DFT results

At the r2SCAN with HSE06's shift level, amorphous Hf55Al31Ti14 oxide (remark: a learned potential made the glass) shows a calculated Tauc gap of 4.22 eV and a refractive index at 633 nm of 2.032.
At the r2SCAN with HSE06's shift level, amorphous Si78Al22 oxynitride with 64% N (remark: a learned potential made the glass) shows a calculated Tauc gap of 5.05 eV and a refractive index at 633 nm of 1.869.